Simulation summary

With r2SCAN+rVV10, we obtain for ZnLa₃N [R3̄c, no. 167] a localized surface plasmon resonance quality factor −ε1/ε2 at 633 nm of 0.12, a solar absorptance of an opaque sample of 44 %, a luminous transmittance of a 10 nm thick film of 27 %, a width of the energy range where the principal components of Re ε differ in sign of 0.00 eV and a mean ε2 over 800–2500 nm (interband only, no Drude term) of 34.
Calculations on PdCoCa₂N [P4/mmm, no. 123] with DFT (r2SCAN) yield a localized surface plasmon resonance quality factor −ε1/ε2 at 633 nm of 0.09, a solar absorptance of an opaque sample of 50 %, a luminous transmittance of a 10 nm thick film of 34 %, a width of the energy range where the principal components of Re ε differ in sign of 0.00 eV and a mean ε2 over 800–2500 nm (interband only, no Drude term) of 29.
With DFT (r2SCAN), we obtain for GaMgLa [P6̄2m, no. 189] a localized surface plasmon resonance quality factor −ε1/ε2 at 633 nm of 0.19, a solar absorptance of an opaque sample of 39 %, a luminous transmittance of a 10 nm thick film of 18 %, a width of the energy range where the principal components of Re ε differ in sign of 0.00 eV and a mean ε2 over 800–2500 nm (interband only, no Drude term) of 37.
With DFT (r2SCAN), we obtain for FeMn₂Ti [F4̄3m, no. 216] a localized surface plasmon resonance quality factor −ε1/ε2 at 633 nm of 0.03, a solar absorptance of an opaque sample of 37 %, a luminous transmittance of a 10 nm thick film of 15 % and a mean ε2 over 800–2500 nm (interband only, no Drude term) of 54.
Calculations on KOs2O6 [Fd-3m] with DFT (r2SCAN) yield a localized surface plasmon resonance quality factor −ε1/ε2 at 633 nm of 0.94, a solar absorptance of an opaque sample of 55 %, a luminous transmittance of a 10 nm thick film of 74 % and a mean ε2 over 800–2500 nm (interband only, no Drude term) of 22.
Calculations on Sn₄SrBa [F4̄3m, no. 216] with DFT (r2SCAN) yield a localized surface plasmon resonance quality factor −ε1/ε2 at 633 nm of 1.1, a solar absorptance of an opaque sample of 26 %, a luminous transmittance of a 10 nm thick film of 35 % and a mean ε2 over 800–2500 nm (interband only, no Drude term) of 103.